Li8N2Se (space group #109), substitutional iron impurity at the lithium site, Wyckoff position 4a at (0, 0, 0.42), chemical potentials most favourable to the defect
functional: r²SCAN with HSE06 band edges
ΔHf (EF = E_VBM + Eg/2): 1.03 eV